Simulation summary

DFT-r2SCAN gives Nb5NiRu6 (Immm) a calculated band gap of 0.00 eV. DFT-r2SCAN gives a (100)-oriented surface of As4GaGeInZn (#7) (remark: may be polar) a surface energy of 0.66 J/m². RPA+ on r2SCAN's orbitals gives Sb migration by the interstitial mechanism in GaAs (zinc-blende, charge +1) a migration barrier (in all three dimensions) of 0.88 eV. r2SCAN with HSE06 band edges predicts that Dy on In2AsP(001) (remark: this method failed a lab check: a barrier's change between two contacts on one III–V crystal; this method failed a lab check: a barrier's change between two nitrides or other such compounds on Si or Ge; 4f levels left out) has an electron barrier of -0.37 eV and a hole barrier of 1.12 eV. DFT-r2SCAN predicts that a self-trapped electron in Sr6YRh(BO3)6 (R-3) has a trapping energy of 1.42 eV, a level below conduction band of 2.87 eV and a distortion energy of 1.45 eV. r2SCAN+rVV10 predicts that GeMnOSe (#129) has an electron density of states mass of 1.3 m_e, an effective density of conduction states at 300 K of 3.9e+19 per cm³, a distance to the next conduction band of its spin of 0.15 eV, a hole mass of 0.32 m_e, a hole density of states mass of 0.96 m_e and an effective density of valence states at 300 K of 2.3e+19 per cm³. DFT-r2SCAN predicts that CuLi3Nb4O12 (#1) has an electron mass (at 9° from [011]) of 1.5 m_e, an electron mass (at 8° from a) of 3.0 m_e and an electron mass (at 12° from [01−1]) of 3.5 m_e. DFT-PBEsol gives HfSn3S7Se (R3m) (-0.8% biaxial strain in the (0001) plane) a calculated band gap of 0.44 eV. DFT-HSE06 gives Ge3O9Sb2 (#176) a calculated least direct gap of 4.81 eV, a calculated band gap with spin-orbit coupling of 4.46 eV and a calculated least direct gap with spin-orbit coupling of 4.80 eV. DFT-r2SCAN predicts that FLaSe (#187) has an energy of formation of -3.33 eV per atom. HSE06 with spin-orbit coupling gives Rb4Sr3Bi(CO3)4SF3 (Pmm2) a band gap with spin-orbit coupling in HSE06 of 0.85 eV, a spin splitting at the valence edge in HSE06 of 170 meV, a linear coefficient of the valence edge's spin splitting in HSE06 of 3.73 eV Å, a share of Rashba's pattern in the valence edge's spins in HSE06 of 51 %, a share of the valence edge's spins on one axis in HSE06 of 100 % and an overall share of the valence edge's spins on one axis in HSE06 of 100 %. DFT-r2SCAN predicts that Al11CoLa (#12) has an absorption of a small sphere in water (400 to 700 nm) of 8.9 μm²/μm³ and an absorption of a small sphere in water (700 to 1350 nm) of 2.3 μm²/μm³. DFT-r2SCAN gives CNb3P (#63) (remark: metallic, and in good metals electrons carry most of the heat) a bulk over shear modulus of 2.02, a longitudinal sound speed of 7.18 km/s, a transverse sound speed of 3.92 km/s, a mean sound speed of 4.37 km/s, a Debye temperature of 539 K and a minimum lattice thermal conductivity of 1.4 W/(m K). r2SCAN+rVV10 and r2SCAN gives Ag2ScAlTe4 (I-4) an electron Frohlich coupling of 0.588, an electron polaron binding of 15 meV, an electron polaron mass of 0.82 m_e and a mean longitudinal polar phonon of 26 meV. DFT-PBEsol gives I4K2Mg (#65) a density of 3.221 g/cm³, a mean distance to the nearest neighbour of 3.089 Å, a lattice constant a of 10.43 Å, a lattice constant b of 13.67 Å, a lattice constant c of 4.414 Å and a mean distance from the K site to its 6 nearest neighbours of 3.458 Å. r2SCAN+rVV10 gives C4H11GaN2S2 (#14) a bulk over shear modulus of 2.47, a longitudinal sound speed of 4.09 km/s, a transverse sound speed of 2.10 km/s, a mean sound speed of 2.35 km/s, a Debye temperature of 328 K and a minimum lattice thermal conductivity of 1.0 W/(m K).